Calculated properties

We ran PET-OMAD-S (machine-learned potential) on cooperite (platinum(II) sulfide) and found that its B0 is 135 GPa.
When a (10-10)-oriented surface of SrMgAl4 [P6/mmm, hexagonal] (16.1 Å slab) is calculated with HLE17, the N(E) within ~0.2 eV of EF is 0.615 states/eV per atom.
When Ba3As2 (barium arsenide) [I-42d, tetragonal] is calculated with r²SCAN+rVV10, the energy separation ΔE to the next valence band is 0.00 eV.
When the 99Ru nuclear gamma resonance (NGR) spectrum of Y6RuSn2 [P-62m, hexagonal] is calculated with r²SCAN, the isomer shift (IS) at the Ru site relative to Ru metal is 0.14 mm/s, the Ru quadrupole coupling constant is 0.52 mm/s, the ruthenium electric field gradient (Vzz) is 6.68 ×10²¹ V/m² and the ηQ(Ru) is 0.00.